Calculated properties

DFT (r2SCAN) predicts that orthorhombic NaLa(CO3)2 in Pmc21 has a formation energy of -2.31 eV/atom. DFT (r2SCAN) predicts that a small hole polaron in orthorhombic CuGaSeS in I212121 (remark: no self-trapped carrier was found) has a self-trapping energy EST of 0.00 eV. r2SCAN with HSE06 band edges gives a vacant Zn site in stannite Ag2ZnSnS4 (remark: further charges may be stable) a number of unpaired electrons in the 0 charge state of 2, a number of unpaired electrons in the -1 charge state of 1 and a number of unpaired electrons in the -2 charge state of 0.00. r2SCAN with HSE06 band edges gives Li on Ca's site in CaY2ZrO6 in R3 a PL FWHM (300 K, electron capture, initial charge 0) of 0.67 eV. DFT (r2SCAN) gives CaHfIr in P4/nmm a formation energy of -0.67 eV/atom. DFT (r2SCAN) predicts that Mn2Al3Si in Fd-3m has a Mn 3d orbital occupancy per atom of 6.0, an occupied Mn 3d band center relative to the Fermi level of -2.39 eV, an Al 3p orbital occupancy per atom of 2.2, an occupied Al 3p band center relative to the Fermi level of -4.39 eV, a Si 3p orbital occupancy per atom of 2.9 and an occupied Si 3p band center relative to the Fermi level of -4.83 eV. DFT (r2SCAN) predicts that orthorhombic Y6Ni2Cu in Immm has an Y 4d orbital occupancy per atom of 2.1, an occupied Y 4d band center relative to the Fermi level of -1.46 eV, a Ni 3d orbital occupancy per atom of 8.9, an occupied Ni 3d band center relative to the Fermi level of -2.08 eV, a Cu 3d orbital occupancy per atom of 9.7 and an occupied Cu 3d band center relative to the Fermi level of -2.92 eV. DFT (r2SCAN) gives Sc4RhZn2Al in R-3m a ⟨q_Bader⟩(Sc) of 1.45 e, a ⟨q_Bader⟩(Rh) of -2.26 e, a ⟨q_Bader⟩(Zn) of -1.16 e and a ⟨q_Bader⟩(Al) of -1.24 e. DFT (r2SCAN) predicts that hexagonal Y3NiPt2Zn3 in P-62m has an unscreened Drude plasma energy of 4.00 eV, a smallest eigenvalue of the unscreened plasma frequency tensor of 3.23 eV, a lowest volume plasmon energy Ep of 13.53 eV, a quasi-static Q_LSPR (−ε1/ε2) at 633 nm of 0.01, a solar absorptance of an opaque sample of 38 % and a fraction of daylight transmitted by a 10-nm-thick film of 26 %. hybrid DFT (HSE06) predicts that orthorhombic Li5TiCl8 in Cmmm has a highest Ti on-site moment magnitude within atom-centered spheres of 0.83 μB. DFT (r2SCAN) gives trigonal NaMnTe2 in P-3m1 (remark: the magnetic order is undecided) a max. atomic moment of 4.16 μB, a μ_0M_s of 0.43 T, a Fermi-level spin polarization magnitude of 99 % and a magnetic energy difference ΔE = E_other − EFM (lowest-energy other order) of 3 meV per magnetic atom. DFT (r2SCAN) gives monoclinic Y2Al2Ge3 in C2/m a Ge 4p orbital occupancy per atom of 3.1 and an occupied Ge 4p band center relative to the Fermi level of -3.19 eV.